Computed values

crystal  space group  system  method  remark  result
Cd1 Hg3 S3 Se1  R3m, #160  -  mBEEF  -  heat of formation -0.3 eV/atom
Cu3 Ni1  Pmmm, #47  -  PBEsol  -  minimum optical phonon frequency ω$_{min}$ at the Γ point (imaginary modes negative) 135.9 cm⁻¹
Be2Si2BiAs3  C2  -  SevenNet-l3i5 (machine-learned potential)  -  atomic volume 21 Å³ per atom
Be1 N16 Ti8 Zn7  P1, #1  start: r²SCAN  GW (G0W0 from r²SCAN)  -  computed E$_{gap}$ 3.5 eV
Fe1 Pt1 Rh6  P$\bar{6}$m2, #187  -  r2SCAN  -  ρλ along the worst axis 11.7 ×10⁻¹⁶ Ω m²
B4 Mn1 Ta1  P6/mmm, #191  -  r²SCAN + spin-orbit coupling  -  orbital moment μ$_L$ of Ta for spins parallel to the c axis -0.002 Bohr magnetons; orbital magnetic moment of tantalum with spins along the a axis 0.000 Bohr magnetons
LaN2  C2/c  -  r2SCAN  -  electric field gradient V$_{zz}$ at La 9.45 ×10²¹ V/m²; asymmetry parameter of the electric field gradient at La 0.08; absolute value of the nuclear quadrupole coupling constant of lanthanum 47.1 MHz; highest ν$_{NQR}$(La) 10.1 MHz; electric field gradient V$_{zz}$ at N 1.86 ×10²¹ V/m²; asymmetry parameter of the electric field gradient at N 0.82
Al2 Bi1 O12 Rb1 Ti2 Y2  Cm, #8  -  r2SCAN  -  shear modulus 94 GPa; elastic modulus (E) 234 GPa
Br4 Hg1 K1 Rb1  P2$_1$/m, #11  -  HSE06  -  computed smallest direct band-gap energy E$_g$,dir 3.42 eV; computed band gap including spin-orbit coupling 3.35 eV; computed direct band gap with SOC 3.35 eV
Mn3 Pb1  P4mm, #99  -  r2SCAN  -  isotropic aggregate V$_S$ 2.089 km s⁻¹; elastic Debye temperature θ$_D$ 263.5 K
Cl3 La6 Ni1 Ru2  C2/m, #12  -  r²SCAN+rVV10  -  g(E$_F$) 0.36 per eV per atom
Au1 La2 Si1  Pmmm, #47  -  HSE06  without LO-TO splitting  highest optical phonon frequency at Γ 222 cm⁻¹
Al1 N3 Sc2  I4/mmm, #139  pressure: 3 GPa  PET-MAD-S 1.6+D3(BJ) (machine-learned potential)  -  atomic volume 10 Å³ per atom
LaCr2Si2  I4/mmm  -  PBEsol+DMFT  -  maximum long-time d-shell magnetic moment in the paramagnetic phase 2.352 Bohr magnetons; maximum instantaneous local moment of a d shell 2.980 Bohr magnetons
Bi12 O20 Si1  I23, #197  -  r2SCAN  -  highest longitudinal piezoelectric constant e 0.81 C/m²; maximum longitudinal piezoelectric strain coefficient 13.5 pC/N; maximum piezoelectric strain constant in shear 23.5 pC/N; magnitude of the hydrostatic piezoelectric strain constant 0.0 pC/N; maximum longitudinal piezoelectric voltage coefficient g$_{33}$* 28.7 mV m/N; maximum piezoelectric coupling k² for the thickness mode 1.5 %
glassy Sn–O (33.3 at.% Sn and 66.7 at.% O)  -  Si$_{\mathrm{Sn}}$, mean over sites, Fermi level at the valence band's top, against Si and grey Sn  r2SCAN  the same calculation in HSE06 failed its lab check; a learned potential made the glass; only 1 of 6 sites gave a value  E$_f$ (q = -1) -0.20 eV
Ir1 Pt1 Zr4  P4/mcc, #124  -  r2SCAN  -  Zr 4d PDOS at E$_F$ (states/eV/Zr atom) 1.20; Ir 5d PDOS at E$_F$ (states/eV/Ir atom) 0.34; Pt 5d PDOS at E$_F$ (states/eV/Pt atom) 0.17
In5 Mg1 Pd6  Cmmm, #65  -  r2SCAN  -  shear modulus 37.3 GPa; elastic modulus (E) 102 GPa; Poisson's ratio ν 0.37; mass per unit volume 9.97 g cm⁻³; inverse volume compressibility 129 GPa; universal anisotropy factor A$_U$ 2.3
Cs2U4Nb4O23  Cm  -  r2SCAN  -  average Bader volume per Cs atom 37.1 Å3; average Bader volume per U atom 14.4 Å3; average Bader volume per Nb atom 9.8 Å3; average Bader volume per O atom 16.6 Å3
Mn1 O3 Ra1  P6$_3$/mmc, #194  -  r²SCAN+U shifted to the HSE06 gap  -  direct absorption onset at α = 1 μm⁻¹ 4.22 eV; computed absorption edge offset above E$_g$ 0.27 eV; direct absorption onset at α = 10 μm⁻¹ 4.48 eV; absorption coefficient at 589 nm from direct transitions 0.00 per μm; theoretical maximum power conversion efficiency of a 0.5 μm thick solar cell from direct absorption 0.0 %
Ba3 Ca1 Se4  Cmmm, #65  600 K  r²SCAN+rVV10  -  frequency ω at which the normalized cumulative κ$_L$ reaches 50% 37 cm⁻¹; frequency ω at which the normalized cumulative κ$_L$ reaches 90% 80 cm⁻¹
Ag4 F16 K3 Tl1  P422, #89  -  HSE06  -  computed E$_{gap}$ 0.0 eV
glassy Si$_{0.47}$Mg$_{0.31}$Y$_{0.22}$O$_{1.58}$  -  -  r2SCAN  a learned potential made the glass  per-atom formation energy -3.140 eV/atom
F6 Mg1 Mn2  P4$_2$/mnm, #136  300 K  r²SCAN+U  -  frequency ω at which the normalized cumulative κ$_L$ reaches 50% 76 cm⁻¹; frequency ω at which the normalized cumulative κ$_L$ reaches 90% 203 cm⁻¹